tetragonal AuZn2 intermetallic in I4/mmm by r2SCAN → formation energy -0.17 eV/atom
rhombohedral chromium rhodium oxide CrRhO3 in R3c by r2SCAN+U → formation energy -1.68 eV/atom